First-principles data

At the optB86b-vdW level, Mn<sub>4</sub>CN in I-4m2 shows a unit cell volume (Z = 2) of 122.2 Å³ and a volume per atom of 10.18 Å³. According to PBEsol, BaGaBO<sub>3</sub>F<sub>2</sub> in P6<sub>3</sub>/m has a unit cell volume (16 atoms) of 195.6 Å³. At the r2SCAN+rVV10 level, PbZrF<sub>8</sub> in I-4m2 shows a unit cell volume (20 atoms) of 247.6 Å³ and a volume per atom of 12.38 Å³. According to PBEsol, Zr<sub>2</sub>AlN in P6<sub>3</sub>/mmc has a conventional cell volume (Z = 2) of 128.6 Å³. According to r2SCAN, TlSrF<sub>5</sub> in C2/c has a volume of the unit cell of 375.5 Å³ and a number of atoms in the cell of 28. At the r2SCAN level, CrOs<sub>2</sub>Ir<sub>4</sub> in P6<sub>3</sub>/mmc shows a unit cell volume (14 atoms) of 195.6 Å³. According to MACE-MPA-0+D3(BJ) (machine-learned potential), CdHgZn<sub>5</sub>O<sub>7</sub> in R3m has a conventional cell volume (hexagonal axes, 42 atoms) of 564.4 Å³ and a volume per atom of 13.44 Å³. At the r2SCAN level, NiCu<sub>4</sub>S<sub>5</sub> in I-4 shows a cell volume V (20 atoms) of 338.8 Å³.